First-principles data

orthorhombic Ba4Pd5As5 (space group Cmcm, No. 63) by r²SCAN → number of electrons in occupied 4p states per As atom 4.1, centroid of the occupied As 4p PDOS (EF = 0) -2.78 eV
AgNbF6 (space group R-3) by r²SCAN → compression modulus 11 GPa
R-3m Cs2O(10-14) on Pnma CaSc2O4(100) by r2SCAN+rVV10 with HSE06 band edges → ΔEv (Cs2O relative to CaSc2O4) 1.29 eV, ΔEc (Cs2O relative to CaSc2O4) -1.64 eV
LaSc2Al3 (space group P4/mmm) by r²SCAN → ε2 at 0.5 eV excluding the intraband (Drude) term 18, ε2 at 0.75 eV excluding the intraband (Drude) term 39, ε2 at 1 eV excluding the intraband (Drude) term 37, ε2 at 1.25 eV excluding the intraband (Drude) term 40, ε2 at 1.5 eV excluding the intraband (Drude) term 37, ε2 at 2 eV excluding the intraband (Drude) term 25
ZrRhSb (space group F-43m), (110) surface by r2SCAN+rVV10 → specific surface energy 1.94 J/m2
YRuRhP2 (space group I-4m2) by r²SCAN → stiffness coefficient c11 320 GPa, stiffness coefficient c12 130 GPa, stiffness coefficient c13 114 GPa, stiffness coefficient c33 288 GPa, stiffness coefficient c44 92.7 GPa, stiffness coefficient c66 145 GPa
BeO (11-20) [P63mc] on top of SrCaSi (001) [Pnma] by r2SCAN+rVV10 with HSE06 band edges → ΔEv (BeO relative to SrCaSi) -5.29 eV, ΔEc (BeO relative to SrCaSi) 3.46 eV
tetragonal ordered RhGa0.8Al0.2 (space group P4/mmm, No. 123) by r²SCAN (remark: metallic, and in good metals electrons carry most of the heat) → Pugh's ratio B/G 2.52, longitudinal speed of sound 5.65 km/s, transverse speed of sound 2.88 km/s, average speed of sound 3.23 km/s, Debye temperature θD 404 K, minimum lattice thermal conductivity κ_min 1.1 W/(m·K)